Calculated properties

DFT (r2SCAN) predicts that ScMgZr2 (Fm-3m, cubic) has a mass density of 4.61 g/cm³, a cohesive energy of 4.11 eV per atom and a density of states at the Fermi energy of 1.30 per eV per atom.

DFT-PBEsol predicts that CaPd2Si2 (I4/mmm, tetragonal) has a lowest zone-centre optic mode frequency (negative when imaginary) of 118.5 cm-1.